BiCu₃O₂(SeO₃)₂Cl (Pmmn) was studied in r²SCAN+U+rVV10, where its 4p orbital population per Se atom (occupied states) equals 2.1, its Se 4p-band center vs. VBM (occupied states) equals -5.52 eV, its 3p orbital population per Cl atom (occupied states) equals 5.8, its Cl 3p-band center vs. VBM (occupied states) equals -0.68 eV, its 2p orbital population per O atom (occupied states) equals 4.9 and its O 2p-band center vs. VBM (occupied states) equals -3.57 eV.
Zn4LaCd (P4/mmm) was studied in r2SCAN, where its lowest Γ-point phonon frequency excluding acoustic modes (imaginary reported as negative) equals 50.71 1/cm.
CaZn₂GaAl (I4̄m2) was studied in r2SCAN, where its CIELAB lightness equals 81, its CIE a* equals -4, its b* value equals 5 and its C*ab equals 7.
PuAm₆O₁₂ (R3̄) was studied in r2SCAN, where its mean atomic volume equals 15.0 Å³ per atom.
Within r2SCAN, Ba₃Si₆O₁₂N₂ (P3̄) is found to have a 2p orbital population per N atom (occupied states) of 4.7 and a N 2p-band center vs. VBM (occupied states) of -3.22 eV.
Within r2SCAN, SmPtP (P6̄m2) is found to have a plasma energy of 3.89 eV, a square root of the mean-square Fermi velocity of 5.10 ×10⁵ m/s, a figure of merit ρ0λ of 19.0 ×10⁻¹⁶ Ω m², a smallest intraband plasma frequency of 3.69 eV, an ωp,max of 3.98 eV and an electrical resistivity times electron mean free path (ρ·λ) for transport along the best axis of 16.5 ×10⁻¹⁶ Ω m².
Ca₂Br₃Cl (C2/m) was studied in r²SCAN+rVV10, where its calculated single-layer band gap equals 5.64 eV.
Within r2SCAN, Zr₂CoNi (P2₁/m) is found to have a Co-site Vzz of 5.92 ×10²¹ V/m², a Co quadrupolar asymmetry parameter ηQ of 0.75, a magnitude of the Co quadrupole coupling constant of 60.1 MHz, a highest nuclear quadrupole resonance frequency of cobalt of 12.1 MHz, a Ni-site Vzz of 3.75 ×10²¹ V/m² and a Ni quadrupolar asymmetry parameter ηQ of 0.35.
Within PBE, GaN is found to have an incompressibility of 173 GPa. In the lab, it shows a bulk modulus of 210 GPa (hexagonal, Voigt average of measured single-crystal stiffnesses).
Within r²SCAN+U, Gd₂W₂O₇ (I4₁/a) (remark: without LO-TO splitting) is found to have a top zone-centre optical mode of 748 1/cm.
Within r²SCAN+rVV10, Sr2Bi (I4/mmm) is found to have an rms atomic displacement of strontium per Cartesian direction at 0 K of 0.049 Å and an rms atomic displacement of bismuth per Cartesian direction at 0 K of 0.038 Å.
Sr₂Mn₃(HPO₄)₂(PO₄)₂ (P2₁/c) was studied in r²SCAN+U, where its distance to the convex hull equals 0.0 meV atom⁻¹ and its ρ equals 3.68 g cm⁻³.
Ba₄Sn₂Bi₅ (P2/m) was studied in r²SCAN+rVV10, where its first-neighbor distance r(Sn–Sn) equals 2.85 Å, its Sn–Bi nearest-neighbor distance equals 3.05 Å, its first-neighbor distance r(Bi–Bi) equals 3.26 Å and its Ba–Bi nearest-neighbor distance equals 3.55 Å.
SiO₂ (101) [I4̄2d] deposited on Si (111) [Fd3̄m] was studied in r²SCAN+rVV10, where its shortest interatomic distance across the interface equals 1.64 Å.
Within HSE06, ErY₂In₃Te₆ (C2/m) (remark: 4f levels left out) is found to have a calculated band gap of 0.22 eV.
GdTaON₂ (Pna2₁) was studied in Meep, on r²SCAN with the gap of HSE06, where its ER of the wire-grid polarizer (WGP) at 193 nm equals 34.6 dB and its transmission of the wire grid at 193 nm equals 25 %.
Within r2SCAN, Mg₃Pd₂PtZn₃ (P6̄2m) is found to have a plasma energy of 5.87 eV, a square root of the mean-square Fermi velocity of 7.79 ×10⁵ m/s, a figure of merit ρ0λ of 12.0 ×10⁻¹⁶ Ω m², a smallest intraband plasma frequency of 5.48 eV, an ωp,max of 6.06 eV and an electrical resistivity times electron mean free path (ρ·λ) for transport along the best axis of 11.8 ×10⁻¹⁶ Ω m².
Within r2SCAN, Gd₂OSe₂ (Pnma) is found to have a heat of formation of -2.74 eV per atom.
Os2HfSi (Fm-3m) was studied in r2SCAN, where its magnetization M equals 0.00 μ_B/atom.
Within r2SCAN, SrCaAu₂P₂ (P3̄m1) is found to have a real permittivity ε′ at 633 nm of 17 and an imaginary relative permittivity (2nk) at 633 nm of 12.
MgRuGe (P4/nmm) was studied in r2SCAN, where its Mg-site Vzz equals -1.52 ×10²¹ V/m², its Mg quadrupolar asymmetry parameter ηQ equals 0.00, its magnitude of the Mg quadrupole coupling constant equals 7.30 MHz, its highest nuclear quadrupole resonance frequency of magnesium equals 2.19 MHz, its Ru-site Vzz equals 5.80 ×10²¹ V/m² and its Ru quadrupolar asymmetry parameter ηQ equals 0.00.
Within r2SCAN, MnFeB₂ (Amm2) is found to have an rms atomic displacement of manganese per Cartesian direction at 0 K of 0.035 Å, an rms atomic displacement of iron per Cartesian direction at 0 K of 0.036 Å and an rms atomic displacement of boron per Cartesian direction at 0 K of 0.054 Å.
Cd₂SnS₄ (I4̄2m) was studied in HSE06+D3, where its calculated band gap equals 2.70 eV.
Sr₂ZnIrO₆ (P1̄) was studied in r2SCAN, where its TN equals 60 K, its magnetic transition temperature (MFA) equals 102 K, its θCW equals -225 K, its energy span of the magnon dispersion equals 31 meV, its maximum spin-wave velocity equals 19 km/s and its smallest spin wave velocity equals 6.4 km/s.
Within r2SCAN, Ti₃Si (Pm3̄m) is found to have a heat of formation of -0.44 eV per atom.
Within HSE06, C₄H₂Cl₂N₂S (P2₁/c) is found to have a calculated lowest direct bandgap of 3.45 eV and a calculated band gap including spin-orbit coupling of 3.35 eV.
BaScSi (P4/nmm) was studied in r2SCAN, where its magnetization M equals 0.26 μ_B/atom.
Within r²SCAN+rVV10, K₃In₅Se₈ (P422) is found to have a 3p orbital population per K atom (occupied states) of 6.0, a K 3p-band center vs. VBM (occupied states) of -13.44 eV, a 5s orbital population per In atom (occupied states) of 1.2, an In 5s-band center vs. VBM (occupied states) of -4.56 eV, a 5p orbital population per In atom (occupied states) of 1.5 and a 4p orbital population per Se atom (occupied states) of 4.7.
Holes in SrZnSn (P63/mmc) was studied in r²SCAN + spin-orbit coupling (remark: The undoped crystal's own electrons and holes change the coefficient by 10 μV/K or more up to 10²⁰ per cm³ at 300 K, up to 10²⁰ at 600 K and up to 10²⁰ at 900 K, and the second set's often at heavier doping and lower temperature too. Those values, of which some even have their sign reversed, hang on the overlap, and on giving electrons and holes the same relaxation time. r2SCAN can close a real gap. HSE06 gives these bands no gap), where its absolute Seebeck coefficient S(T = 600 K) at doping level N = 1e+18 cm⁻³ equals -22 uV/K, its absolute Seebeck coefficient S(T = 600 K) at doping level N = 1e+19 cm⁻³ equals -20 uV/K and its absolute Seebeck coefficient S(T = 600 K) at doping level N = 1e+21 cm⁻³ equals 28 uV/K.
Within QSGW, SrMg2TeO6 (R-3) (at 5 GPa) is found to have a calculated minimum direct band gap of 7.717 eV.
Within r2SCAN, HfRh6Ga5 (Cmmm) is found to have a reflectance at 450 nm of 47 %, a reflectance at 550 nm of 46 %, a reflectance at 633 nm of 46 % and a reflectance at 650 nm of 46 %.
Ca₂Rh₂GeSi (P4mm) was studied in r2SCAN, where its mean atomic volume equals 19.9 Å³ per atom.